Simulation summary

C22H30NiS4 (P-1) was studied in r2SCAN+rVV10, where its band centre from the valence band top (filled shells, S 3p) equals -3.73 eV.

Ga2Te3 (C2/m) was studied in r2SCAN+rVV10, where its band centre from the valence band top (filled shells, Te 5p) equals -2.64 eV.

RbTlMgCl6 (P312) was studied in r2SCAN+rVV10, where its band centre from the valence band top (filled shells, Cl 3p) equals -1.05 eV.

Within r2SCAN+rVV10, Rb2LiNpS4 (P2/m) is found to have a band centre from the valence band top (filled shells, S 3p) of -1.87 eV.

NaBaNpBr6 (P-31c) was studied in r2SCAN+U, where its band centre from the valence band top (filled shells, Br 4p) equals -2.37 eV.

Within r2SCAN+rVV10, K2NpSnSe4 (P2/m) is found to have a band centre from the valence band top (filled shells, Sn 5s) of -5.36 eV, an electrons per atom (filled shells, Sn 5p) of 1.7, an electrons per atom (filled shells, Se 4p) of 4.7 and a band centre from the valence band top (filled shells, Se 4p) of -2.46 eV.

RbNaPuS3 (P21/m) was studied in r2SCAN+rVV10, where its band centre from the valence band top (filled shells, S 3p) equals -1.74 eV.

Within r2SCAN+rVV10, Ga2TeSeS (Cc) is found to have a band centre from the valence band top (filled shells, Te 5p) of -2.77 eV, an electrons per atom (filled shells, Se 4p) of 4.5, a band centre from the valence band top (filled shells, Se 4p) of -2.28 eV, an electrons per atom (filled shells, S 3p) of 4.5 and a band centre from the valence band top (filled shells, S 3p) of -3.61 eV.